| crystal | symmetry | system | theory | result |
|---|---|---|---|---|
| trigonal ordered PbSe₀.₈Te₀.₂ | P-3m1, No. 164 | - | PET-OMat-S (machine-learned potential) | shear modulus (VRH average) 7.20 GPa; modulus of elasticity (Hill average) 20.23 GPa; relative energy vs. P3m1 ordering -2.311 meV/atom; Voigt-Reuss-Hill Poisson ratio ν_VRH 0.404 |
| monoclinic ordered Ge₀.₄₃₇₅Si₀.₅₆₂₅ | Pm, No. 6 | Ga incorporated on the Ge sublattice, site 1a at 0.63 0 0.63, in the growth that favours it most | r2SCAN with HSE06 band edges | ΔE_f(q = 0) with the Fermi energy at the VBM 0.56 eV; ΔE_f(q = -1) with the Fermi energy at the VBM 0.58 eV |